Simulation summary

At the r2SCAN level, Mg4Pd2Zn3 (space group P-3m1) shows a Pd 4d PDOS at E_F (states/eV/Pd atom) of 0.12 and a Zn 3d PDOS at E_F (states/eV/Zn atom) of 0.004.

At the r2SCAN level, BaYMg2 (space group P4/mmm) shows a Ba 5d PDOS at E_F (states/eV/Ba atom) of 1.18 and an Y 4d PDOS at E_F (states/eV/Y atom) of 1.22.

At the r2SCAN level, Np2AsON (space group P3m1) shows a Np 6d PDOS at E_F (states/eV/Np atom) of 0.020, a Np 5f PDOS at E_F (states/eV/Np atom) of 0.37, an As 4s PDOS at E_F (states/eV/As atom) of 0.00, an As 4p PDOS at E_F (states/eV/As atom) of 0.071, an O 2p PDOS at E_F (states/eV/O atom) of 0.007 and a N 2p PDOS at E_F (states/eV/N atom) of 0.010.

At the r2SCAN level, Mg2Ni5Si4 (space group Fmmm) shows a Ni 3d PDOS at E_F (states/eV/Ni atom) of 0.42 and a Si 3p PDOS at E_F (states/eV/Si atom) of 0.33.

At the r2SCAN+rVV10 level, La6Sb3As2P (space group C2/m) shows a La 5d PDOS at E_F (states/eV/La atom) of 0.061, a La 4f PDOS at E_F (states/eV/La atom) of 0.014, a Sb 5s PDOS at E_F (states/eV/Sb atom) of 0.00, a Sb 5p PDOS at E_F (states/eV/Sb atom) of 0.074, an As 4s PDOS at E_F (states/eV/As atom) of 0.00 and an As 4p PDOS at E_F (states/eV/As atom) of 0.039.

According to r2SCAN, LaPd6Au5 (space group Immm) has a La 5d PDOS at E_F (states/eV/La atom) of 0.27, a La 4f PDOS at E_F (states/eV/La atom) of 0.015, a Pd 4d PDOS at E_F (states/eV/Pd atom) of 0.17 and an Au 5d PDOS at E_F (states/eV/Au atom) of 0.080.

At the r2SCAN+rVV10 level, InTiTe2 (space group R3m) shows an In 5s PDOS at E_F (states/eV/In atom) of 0.022, an In 5p PDOS at E_F (states/eV/In atom) of 0.086, a Ti 3d PDOS at E_F (states/eV/Ti atom) of 0.36, a Te 5s PDOS at E_F (states/eV/Te atom) of 0.003 and a Te 5p PDOS at E_F (states/eV/Te atom) of 0.075.

According to r2SCAN, Sr2CaIr (space group Pnma) has a Sr 4d PDOS at E_F (states/eV/Sr atom) of 0.42, a Ca 3d PDOS at E_F (states/eV/Ca atom) of 0.28 and an Ir 5d PDOS at E_F (states/eV/Ir atom) of 0.22.

At the r2SCAN level, Ca5Ag4Ga (space group P4/mmm) shows a Ca 3d PDOS at E_F (states/eV/Ca atom) of 0.62, an Ag 4d PDOS at E_F (states/eV/Ag atom) of 0.027, a Ga 4s PDOS at E_F (states/eV/Ga atom) of 0.035 and a Ga 4p PDOS at E_F (states/eV/Ga atom) of 0.59.

According to r2SCAN+rVV10, Ba6Se3SCl2 (space group C2/m) has a Ba 5d PDOS at E_F (states/eV/Ba atom) of 0.59, a Se 4p PDOS at E_F (states/eV/Se atom) of 0.032, a S 3p PDOS at E_F (states/eV/S atom) of 0.034 and a Cl 3p PDOS at E_F (states/eV/Cl atom) of 0.024.

At the r2SCAN level, Zr4As3P (space group P-3m1) shows a Zr 4d PDOS at E_F (states/eV/Zr atom) of 0.52, an As 4s PDOS at E_F (states/eV/As atom) of 0.004, an As 4p PDOS at E_F (states/eV/As atom) of 0.047 and a P 3p PDOS at E_F (states/eV/P atom) of 0.033.

According to r2SCAN, La3Ni7Cu2 (space group R-3m) has a La 5d PDOS at E_F (states/eV/La atom) of 0.59, a La 4f PDOS at E_F (states/eV/La atom) of 0.070, a Ni 3d PDOS at E_F (states/eV/Ni atom) of 0.45 and a Cu 3d PDOS at E_F (states/eV/Cu atom) of 0.10.